Simulation summary

fluorite-type LuH₂
functional: DFT-r2SCAN
reflection dip wavelength λ_dip: 650 nm
reflectance at the dip minimum: 1 %

tetragonal SnFe₃ (space group I4/mmm)
functional: DFT-r2SCAN
reflection dip wavelength λ_dip: 510 nm
reflectance at the dip minimum: 45 %

CaPtGe3 (space group I4mm)
functional: DFT-r2SCAN
reflection dip wavelength λ_dip: 550 nm
reflectance at the dip minimum: 47 %

Sc4TiAu5 (space group P4/mmm)
functional: DFT-r2SCAN
reflection dip wavelength λ_dip: 490 nm
reflectance at the dip minimum: 27 %